When a 4H-SiC channel with an a-Ga$_{0.5}$Ge$_{0.5}$O$_{1.5}$N$_{0.17}$ dielectric is calculated with dielectric-dependent PBE0 (remark: a learned potential made the glass), the calculated insulator gap is 4.934 eV.
When a 4H-SiC channel with an a-Al$_{0.5}$B$_{0.5}$O$_{0.91}$N$_{0.39}$ dielectric is calculated with dielectric-dependent PBE0 (remark: a learned potential made the glass), the calculated insulator gap is 6.791 eV.
When a MoS$_2$ monolayer channel with an a-Ti$_{0.9}$Zr$_{0.1}$O$_2$ dielectric is calculated with dielectric-dependent PBE0 (remark: a learned potential made the glass; this method failed its lab check), the calculated insulator gap is 4.836 eV.
We ran dielectric-dependent PBE0 on amorphous Sn0.7La0.3O1.85 on GaN (remark: a learned potential made the glass) and found that its calculated insulator gap is 3.845 eV.
We ran dielectric-dependent PBE0 on amorphous Al2O3 on Ge7Sn (remark: a learned potential made the glass; this method failed its lab check) and found that its calculated insulator gap is 7.250 eV.
We ran dielectric-dependent PBE0 on a Ge channel with an a-Ca$_{0.7}$Ga$_{0.3}$O$_{0.99}$N$_{0.11}$ dielectric (remark: a learned potential made the glass; this method failed its lab check) and found that its calculated insulator gap is 4.334 eV.
When a MoTe$_2$ monolayer channel with an a-Si$_{0.9}$Hf$_{0.1}$O$_2$ dielectric is calculated with dielectric-dependent PBE0 (remark: a learned potential made the glass; this method failed its lab check), the calculated insulator gap is 9.132 eV.
We ran dielectric-dependent PBE0 on a GaN channel with an a-Al$_{0.6}$Sr$_{0.4}$O$_{1.3}$ dielectric (remark: a learned potential made the glass) and found that its calculated insulator gap is 6.16 eV.
We ran dielectric-dependent PBE0 on a GaN channel with an a-Ta$_{0.7}$Si$_{0.3}$O$_{2.35}$ dielectric (remark: a learned potential made the glass) and found that its calculated insulator gap is 6.19 eV.
When a Si channel with an a-Al$_{0.6}$Si$_{0.4}$O$_{0.68}$N$_{0.68}$ dielectric is calculated with dielectric-dependent PBE0 (remark: a learned potential made the glass; this method failed its lab check), the calculated insulator gap is 5.518 eV.
We ran dielectric-dependent PBE0 on a GaN channel with an a-Al$_{0.6}$Zn$_{0.4}$O$_{0.95}$N$_{0.24}$ dielectric (remark: a learned potential made the glass) and found that its calculated insulator gap is 4.61 eV.
When amorphous P0.9Tb0.1O2.4 on GaN is calculated with dielectric-dependent PBE0 (remark: a learned potential made the glass; 4f levels left out), the calculated insulator gap is 9.172 eV.
We ran dielectric-dependent PBE0 on a WSe$_2$ monolayer channel with an a-Nd$_{0.5}$Zn$_{0.5}$O$_{0.91}$N$_{0.23}$ dielectric (remark: a learned potential made the glass; this method failed its lab check; 4f levels left out) and found that its calculated insulator gap is 3.136 eV.
When a GaN channel with an a-Dy$_{0.9}$Ta$_{0.1}$O$_{0.97}$N$_{0.42}$ dielectric is calculated with dielectric-dependent PBE0 (remark: a learned potential made the glass; 4f levels left out), the calculated insulator gap is 3.905 eV.
When a GaN channel with an a-Nb$_{0.9}$La$_{0.1}$O$_{2.4}$ dielectric is calculated with dielectric-dependent PBE0 (remark: a learned potential made the glass), the calculated insulator gap is 5.283 eV.